First-principles data

Calculations on AsKSe2 in Cc, #9 with r2SCAN+rVV10 and r2SCAN yield a single-crystal elastic constant C11 of 27.0 GPa, a single-crystal elastic constant C12 of 10.1 GPa, a single-crystal elastic constant C13 of 7.3 GPa, a single-crystal elastic constant C22 of 22.1 GPa, a single-crystal elastic constant C23 of 5.0 GPa and a single-crystal elastic constant C33 of 46.4 GPa.
Calculations on GaMg4Sn3 in Pmm2, #25 with DFT (r2SCAN) (remark: elastically unstable) yield a single-crystal elastic constant C11 of 82.7 GPa, a single-crystal elastic constant C12 of 14.7 GPa, a single-crystal elastic constant C13 of 41.3 GPa, a single-crystal elastic constant C22 of 80.5 GPa, a single-crystal elastic constant C23 of 34.4 GPa and a single-crystal elastic constant C33 of 80.4 GPa.
Calculations on BaGaNi in C2/m, #12 with r2SCAN+rVV10 yield a single-crystal elastic constant C46 of 2.8 GPa.
With DFT (r2SCAN), we obtain for Cr2ZrO8 in Pmn21 a single-crystal elastic constant C44 of 52.1 GPa, a single-crystal elastic constant C55 of 19.8 GPa and a single-crystal elastic constant C66 of 8.2 GPa.